First-principles data

Formula  Symmetry  Functional  Highest longitudinal piezoelectric g constant [mV m/N]  Maximum electromechanical coupling coefficient k_t² [%]  Maximum thickness-shear electromechanical coupling coefficient k² [%]  Highest thin-film figure of merit for energy harvesting (e31,f²/ε) [GPa]
Zn2CoMnO4  Pm  r2SCAN+U, with HSE06's ε∞  134.1  8.2  17.2  19.6